[hybrid DFT (HSE06)] ZnMn₃O₁₃P₃ [P2₁/m, monoclinic]: largest sphere-integrated Mn moment magnitude = 3.43 Bohr magnetons
[r2SCAN+rVV10] Bi2TeS2 [R-3m]: E_hull = 87 meV/atom, energy of cohesion = 3.06 eV atom⁻¹, volumetric mass density = 7.00 g/cm^3, DFT+SOC formation energy = -0.192 eV atom⁻¹
[DFT (r2SCAN)] AlZnCu₄TiSc [P4/mmm, tetragonal]: interband imaginary permittivity ε″ at 3 eV = 11, interband imaginary permittivity ε″ at 5 eV = 14
[RPBE] In₉Ni₁₃ [C2/m, monoclinic]: adsorption energy of atomic nitrogen at the GGA-RPBE level = -0.07 eV
[DFT (r2SCAN)] PdSbTe [P213]: volume-normalized absorption cross section of a small nanosphere in water (400–700 nm) = 11 μm²/μm³, volume-normalized absorption cross section of a small nanosphere in water (700–1350 nm) = 5.4 μm²/μm³
[a dielectric-dependent hybrid + spin-orbit coupling] interface of LaₓY₁₋ₓScO₃ (x = 0.5) with K₀.₅Ag₀.₅Ta₀.₅Nb₀.₅O₃ on K₀.₅Ag₀.₅TaO₃(001) (remark: this method failed a lab check: barrier for electrons): conduction band offset ΔEc (positive if lower in La₀.₅Y₀.₅ScO₃) = -2.83 eV
[DFT (r2SCAN)] CoCa₂ [I4/mmm, tetragonal]: resistivity–mean free path product along the worst axis = 154 ×10⁻¹⁶ Ω m²
[hybrid DFT (HSE06)] C₂H₆Ag₂N₁₂ [C2/c, monoclinic]: theoretical monolayer band gap = 1.98 eV
[r2SCAN+rVV10] ZrNa₂Cs₂Te₄ [C222, orthorhombic]: size of the Zr NMR quadrupolar coupling CQ = 7.61 MHz, highest zero-field quadrupole resonance frequency of the Zr nuclei = 2.28 MHz, EFG tensor eigenvalue Vzz for Te = -2.96 ×10²¹ V/m², η of the EFG at Te = 0.87
[DFT (r2SCAN)] FeMnCeB₆(11-2) [C2/m, monoclinic]: E_vac − EF = 3.45 eV
[r2SCAN+rVV10 with HSE06 band edges] CaO(100) [Fm-3m] with a La₃TaO₇(100) [Cmcm] overlayer: valence band offset ΔEv (positive if lower in CaO) = 0.0660 eV, conduction band offset ΔEc (positive if lower in CaO) = -0.318 eV
[DFT (r2SCAN)] AgCuSr₂As₂(0001) [P-6m2, hexagonal], outermost layer half a layer of Sr, subsurface AgAs, from the bulk band edges (remark: The ionisation energy lies outside the usual range, so it may be wrong): E_vac − E_CBM = 1.28 eV
[DD-RSH-CAM] Ga₂Ru [Fddd, orthorhombic], gallium vacancy (VGa): (0/1-) CTL above the VBM = 0.00 eV, (0/1-) CTL below the CBM = 0.32 eV, (1-/2-) CTL above the VBM = 0.00 eV, (1-/2-) CTL below the CBM = 0.32 eV, (2-/3-) CTL above the VBM = 0.00 eV, (2-/3-) CTL below the CBM = 0.32 eV
[DFT (r2SCAN)] YScCS [R3m]: reflection dip wavelength λ_dip = 410 nm, dip reflectivity R_dip = 25 %
[DFT (r2SCAN)] Al₂Ga [Pnma, orthorhombic] (remark: metallic, and in good metals electrons carry most of the heat): bulk modulus divided by modulus of rigidity = 3.53, longitudinal wave velocity = 5.12 km s⁻¹, sound velocity vT (shear mode) = 2.32 km s⁻¹, average speed of sound = 2.62 km s⁻¹, Debye temp. = 308 K, κph,min = 0.85 W/(m·K)
[r2SCAN+rVV10] GaLa₄PS₂ [P2/m, monoclinic]: La 5d projected DOS at the Fermi level (states/eV per La atom) = 0.34, La 4f projected DOS at the Fermi level (states/eV per La atom) = 0.051, Ga 4s projected DOS at the Fermi level (states/eV per Ga atom) = 0.001, Ga 4p projected DOS at the Fermi level (states/eV per Ga atom) = 0.62, P 3p projected DOS at the Fermi level (states/eV per P atom) = 0.056, S 3p projected DOS at the Fermi level (states/eV per S atom) = 0.048